rhombohedral Sr2Pd3Au (space group R-3m, #166) by r2SCAN => real part of the relative permittivity at 633 nm -2.8, imaginary part of the dielectric function at 633 nm 23
monoclinic K3Pr2AcS6 (space group C2/m, #12) by r2SCAN+rVV10 => formation energy from the elements -2.15 eV atom⁻¹
rhombohedral Mg2InTaO6 (space group R3, #146) by r2SCAN => valence-band separation E_v1 − E_v2 0.00 eV
tetragonal CaPd14Bi (space group P4/mmm, #123) by r2SCAN => absorption cross section per particle volume (C_abs/V) for a small sphere immersed in water, 400 to 700 nm 19 μm²/μm³, absorption cross section per particle volume (C_abs/V) for a small sphere immersed in water, 700 to 1350 nm 3.9 μm²/μm³
MgHf2O5 (space group Cmcm), at 600 K by r2SCAN => 50% thermal conductivity accumulation frequency 50 cm^-1, 90% thermal conductivity accumulation frequency 172 cm^-1
ZnSnAsP (space group R3m), holes by HSE06 with spin–orbit coupling => S (900 K, doping 1e+18 cm⁻³) 128 uV/K, S (900 K, doping 1e+19 cm⁻³) 413 uV/K, S (900 K, doping 1e+20 cm⁻³) 237 uV/K, S (900 K, doping 1e+21 cm⁻³) 87 uV/K
P63/mcm Zr5Al3C(10-10) deposited on Ia-3 Sc2O3(110) by r2SCAN+rVV10 (remark: this method failed a lab check: work of separation) => ideal work of separation (W_sep) 1.54 J m⁻²
Sr7W4O19 (space group C2/m) by r2SCAN => formation energy from the elements -2.95 eV atom⁻¹
Rb2B12H12 (space group Fm-3) by r2SCAN => G 6.1 GPa, E 15.6 GPa, Poisson's ratio (μ) 0.28, mass density 1.63 g cm⁻³, bulk modulus 12.1 GPa, universal elastic anisotropy index 0.01
tetragonal Ba2Ga3Sn5 (space group P-4m2, #115), point defect v_{Ba}^×, periodic cell with 30 atoms by r2SCAN => density of states within about 0.4 eV of the Fermi energy 0.385 states/eV per atom
orthorhombic La2AuGaSe5 (space group Cmc21, #36) by r2SCAN+rVV10 => average net Bader charge per La atom 1.84 e, average net Bader charge per Au atom -0.11 e, average net Bader charge per Ga atom 1.08 e, average net Bader charge per Se atom -0.93 e
NaAlSi3O8 (space group Pc) by r2SCAN => mean Na Bader volume 9.5 Å³, mean Al Bader volume 3.5 Å³, mean Si Bader volume 2.8 Å³, mean O Bader volume 18.6 Å³
P4/nmm SrHBr(001)/P63/mmc WS2(0001) heterointerface by r2SCAN+rVV10 with HSE06 band edges => valence band discontinuity ΔE_v (positive if higher in SrHBr) -1.47 eV, conduction band discontinuity ΔE_c (positive if higher in SrHBr) 1.80 eV
monoclinic Ca6SeS5 (space group C2/m, #12) by r2SCAN => rms atomic displacement of calcium per Cartesian direction at 298 K 0.090 Å, rms atomic displacement of selenium per Cartesian direction at 298 K 0.085 Å, rms atomic displacement of sulfur per Cartesian direction at 298 K 0.087 Å
monoclinic InAl2Sb3 (space group Cc, #9) by GW (G₀W₀@r2SCAN) => calculated smallest direct gap 1.77 eV, Z(VBM) 0.77, Z(CBM) 0.78, calculated band gap including spin-orbit coupling 1.56 eV, calculated lowest direct bandgap including spin-orbit interaction 1.56 eV
Mg3ZnS4 (space group P-43m), Tm on Zn's site by r2SCAN with HSE06 band edges (remark: further charges may be stable) => ZPL energy for hole capture by the 0 charge state 3.61 eV, d_FC (hole capture, initial charge state 0) 0.94 eV, average phonon energy for hole capture in charge state 0 31 meV, lower bound on the Huang–Rhys factor S for hole capture in charge state 0 30.2, classical hole capture barrier (q = 0) 1.89 eV, E_em (radiative h⁺ capture, initial charge 0) 2.67 eV